{"compound": "Sc2MoN4", "space_group": "Fddd", "method": "PBEsol", "volume of the unit cell [Å³]": 703.7, "number of formula units Z": 8, "volume per atom [Å³]": 12.57}
{"compound": "BaRh2Sn2", "space_group": "Fddd", "method": "r2SCAN", "cell volume [Å³]": 1013, "number of formula units Z": 8, "volume per atom [Å³]": 25.33}
{"compound": "Mo2Ti3Mn", "space_group": "R-3m", "method": "HSEsol", "unit-cell volume (hexagonal axes) [Å³]": 265.0, "number of formula units Z": 3}
{"compound": "zinc-blende BeS", "space_group": "F-43m", "method": "PET-OMat-S (machine-learned potential)", "conventional cell volume (8 atoms) [Å³]": 116.0}
{"compound": "Al2PAs", "space_group": "P-4m2", "method": "LDA", "conventional cell volume (4 atoms) [Å³]": 85.14}
{"compound": "L12 FeAu3", "method": "PBE", "remark": "not the ground state", "unit cell volume [Å³]": 68.44, "number of atoms in the cell": 4, "volume per atom [Å³]": 17.11}
{"compound": "Ca2Sr2SiGe", "space_group": "P-4m2", "method": "vdW-DF-C09", "volume of the unit cell (6 atoms) [Å³]": 197.1}
{"compound": "FeThBr6", "space_group": "P-1", "method": "r²SCAN+U", "unit cell volume [Å³]": 256.8, "number of atoms in the cell": 8}